Computed values

r2SCAN+rVV10 gives Sn4SiS6 (space group Cc) a Si–S nearest-neighbor distance of 2.09 Å and a Sn–S nearest-neighbor distance of 2.52 Å. r2SCAN+rVV10 gives lanthanum ditelluride (space group Pma2) a distance between nearest tellurium atoms of 3.05 Å and a La–Te nearest-neighbor distance of 3.27 Å. r2SCAN predicts that Hf$_2$Ni$_2$Ti (space group P4/mbm) has a distance between nearest nickel atoms of 2.56 Å, a Hf–Ni nearest-neighbor distance of 2.61 Å and a Ti–Ni nearest-neighbor distance of 2.82 Å. r2SCAN predicts that CaRuY$_3$ (space group P2$_1$/m) has an Y–Ru nearest-neighbor distance of 2.83 Å and a Ca–Y nearest-neighbor distance of 3.61 Å. r2SCAN+rVV10 gives K3Ag2CeCl9 (space group P-3m1) an Ag–Cl nearest-neighbor distance of 2.60 Å, a Ce–Cl nearest-neighbor distance of 2.63 Å and a K–Cl nearest-neighbor distance of 3.15 Å. r2SCAN gives yttrium borate (space group Cmcm) a B–O nearest-neighbor distance of 1.44 Å and an Y–O nearest-neighbor distance of 2.25 Å. r2SCAN gives Au$_3$Pd$_6$V (space group P2$_1$/m) a V–Pd nearest-neighbor distance of 2.61 Å, a distance between nearest palladium atoms of 2.67 Å and a Pd–Au nearest-neighbor distance of 2.77 Å. r2SCAN predicts that D023 Pd$_3$Tl has a distance between nearest palladium atoms of 2.82 Å and a Pd–Tl nearest-neighbor distance of 2.83 Å.